When Ti2NiSi2 [No. 12] is calculated with r2SCAN meta-GGA, the unit-cell volume (Z = 4) is 276.4 Å³.

When Fe4Pt4Pd2Mn5Ni [No. 10] is calculated with r2SCAN meta-GGA (remark: not the ground state; doubtful: it relaxed to a cell whose proportions differ from the given one's by over 8%), the unit-cell volume (16 atoms) is 227.2 Å³ and the volume per atom is 14.20 Å³.

We ran HSE06 hybrid DFT on NiIr2Si2 [No. 164] and found that its unit-cell volume is 66.45 Å³ and its number of formula units Z is 1.

When EuI2 [Pnma] is calculated with r²SCAN+rVV10, the unit-cell volume (Z = 4) is 441.6 Å³ and the volume per atom is 36.80 Å³.

When Mn3Br5 [No. 6] is calculated with r²SCAN+U, the unit-cell volume (Z = 2) is 448.0 Å³.

When TaNb2Ni2Al7 [No. 8] is calculated with DFT (PBEsol), the unit-cell volume (24 atoms) is 358.1 Å³.

When RbLuF4 [Pnma] is calculated with r2SCAN meta-GGA, the unit-cell volume (24 atoms) is 394.6 Å³.

When ordered Ge4BiAs0.5P1.5 [No. 6] is calculated with r²SCAN+rVV10, the unit-cell volume is 286.5 Å³ and the number of atoms in the cell is 14.

We ran DFT (PBEsol) on TaW6Mo [No. 10] and found that its unit-cell volume (8 atoms) is 126.9 Å³.

We ran r2SCAN meta-GGA on SrNi2As2 [No. 139] and found that its unit-cell volume (Z = 2) is 182.6 Å³ and its volume per atom is 18.26 Å³.

When HfClF3 [No. 62] is calculated with r2SCAN meta-GGA, the unit-cell volume (20 atoms) is 266.2 Å³.

When PdAgZnAl [P4/nmm] is calculated with MACE-MPA-0 (machine-learned potential), the unit-cell volume is 122.7 Å³, the number of formula units Z is 2 and the volume per atom is 15.34 Å³.

We ran r2SCAN meta-GGA on V7Ru [No. 229] and found that its unit-cell volume is 211.6 Å³, its number of formula units Z is 2 and its volume per atom is 13.22 Å³.

We ran r2SCAN meta-GGA on Y5ScSe6 [No. 12] and found that its unit-cell volume is 559.7 Å³ and its number of formula units Z is 2.

When kagome-staircase nickel orthovanadate is calculated with PBE0, the unit-cell volume is 554.8 Å³ and the number of atoms in the cell is 52.

When BaSrTi2N4 [I-4] is calculated with PET-OMat-S (machine-learned potential), the unit-cell volume is 269.4 Å³ and the number of atoms in the cell is 16.

We ran AM05 on Ag3AuSn2 [No. 164] and found that its unit-cell volume is 115.9 Å³ and its number of atoms in the cell is 6.

When Cd4SSe2Te [P2/m] is calculated with HSE06 hybrid DFT, the unit-cell volume is 188.8 Å³ and the number of formula units Z is 1.

We ran PW91 on CuAu-ordered Ga2SbAs [P-4m2] and found that its unit-cell volume is 109.2 Å³, its number of atoms in the cell is 4 and its volume per atom is 27.30 Å³.

We ran HSE06+D3 on germyl chloride (GeH3Cl) [No. 36] and found that its unit-cell volume is 339.9 Å³ and its number of atoms in the cell is 20.

We ran DFT (PBEsol) on Ti8V3CrIr4 [No. 221] and found that its unit-cell volume (Z = 1) is 228.4 Å³.

When AgBaOH [No. 129] is calculated with DFT (PBEsol), the unit-cell volume is 124.0 Å³ and the number of atoms in the cell is 8.

We ran r2SCAN meta-GGA on InGeSi [No. 63] and found that its unit-cell volume (Z = 52) is 3619 Å³.

We ran r2SCAN meta-GGA on zinc-blende GeC [F-43m] and found that its unit-cell volume (8 atoms) is 95.66 Å³ and its volume per atom is 11.96 Å³.